Crystal; Symmetry; Case; Method; Average surface formation energy [J/m^2]; Azimuthally averaged mean surface stress (tensile > 0) [N/m]
Gd6FeBi2 (11-20) surface; No. 189; Gd termination above 2 Gd and, on the other side, 2 Gd termination above FeBi2; r²SCAN+rVV10; 1.04; 0.9
Cu2ZnSnTeSe3 (20-1) surface; No. 8; Sn termination above ZnSe2 and, on the other side, Te termination above 2 Cu; r²SCAN+rVV10; 0.54; 0.9
La3Nb8O24 (20-1) surface; No. 12; half a layer of O termination above O and, on the other side, half a layer of O termination above Nb2O2; r²SCAN; 1.05; 0.4
GaAl3N4; Cm; (20-1) surface, ending in Al over N, N and Al and, on the other side, ending in Ga over N; r²SCAN; 3.31; -0.1
Zr5AlSn2; I4/mcm; (110) surface, ending in Zr2Sn2 over 2 Zr and, on the other side, ending in 2 Zr over Sn; r²SCAN; 1.59; 1.7
Ta3S5; P1; (100) surface, ending in S over TaS, S, S, Ta and TaS and, on the other side, ending in Ta over S, S, TaS, S and TaS; r²SCAN; 0.98; 0.9
YMgAl (0001) surface; No. 189; Y3Al termination above Mg3Al2 and, on the other side, Mg3Al2 termination above Y3Al; r²SCAN; 1.37; 0.2
Ru6AlSi5 (011) surface; No. 71; half a layer of Ru termination above Si, Ru, Si and Ru and, on the other side, half a layer of Ru termination above Si, Ru and Al; r²SCAN; 2.46; 1.9